r²SCAN with HSE06 band edges run on double perovskite GeLa2MgO6, Ge_Mg center finished: spectral width of the emission at T = 300 K (h⁺ capture, initial q = 0) = 0.74 eV
r²SCAN run on Pd6SnSr2 (C2/m, monoclinic) finished: atomic volume = 20.1 Å^3/atom